Compound & Symmetry & Method & Remark & Result \\
\hline
Sr4LaO(BO3)3 & Cm & r2SCAN & signs depend on the cell's orientation & piezoelectric charge coefficient d11 0.3 pC/N; piezoelectric charge coefficient d12 3.6 pC/N; piezoelectric charge coefficient d13 -3.3 pC/N; piezoelectric charge coefficient d15 6.8 pC/N; piezoelectric charge coefficient d24 11.0 pC/N; piezoelectric charge coefficient d26 8.7 pC/N \\
Cu4HfTe4 & I-42m & r2SCAN+rVV10 and r2SCAN & signs depend on the cell's orientation & piezoelectric charge coefficient d14 0.2 pC/N; piezoelectric charge coefficient d36 -0.8 pC/N \\